Calculated properties

tetragonal ZrOTe (space group P4/nmm), zirconium interstitial (Zr_i); r2SCAN+rVV10 with HSE06 band edges (remark: further charges may be stable); N_unpaired (q = +3) 1; N_unpaired (q = +2) 0.00
weberite Ca2Sb2O7, chlorine substituting for oxygen (Cl_O), Wyck. 8h, x/a = 0, y/b = 0.09, z/c = 0.27; r2SCAN with HSE06 band edges (remark: further charges may be stable); N_unpaired (q = +1) 0.00; N_unpaired (q = 0) 1